Calculated properties

amorphous Hf50Si37La13 oxynitride with 13% N
functional: r2SCAN+rVV10
remark: a learned potential made the glass
density: 6.566 g/cm³
tensile modulus: 112.147 GPa
average cation CN: 5.476
bond length (mean): 2.060 angstrom
ΔE_form: -3.167 eV atom⁻¹

P42/mnm RuO2(100) on Fd-3m Bi2Sn2O7(110)
functional: r2SCAN+rVV10 with HSE06 band edges
remark: this method failed a lab check: a barrier's change between two metals on one substrate
p-type barrier height: 2.14 eV

Rh₆Zn₅Sn intermetallic in Cmmm, orthorhombic
functional: r2SCAN meta-GGA
DOS at the Fermi level: 0.34 per eV per atom

YbPtGa in Pnma
functional: r2SCAN meta-GGA
wavelength of the dip in R(λ): 400 nm
reflectivity at the dip: 40 %